HgZnSeS (R3m), interstitial H / r2SCAN, against HSE06's band edges / ΔE_form(H_i, q = +1) at the VBM: 0.26 eV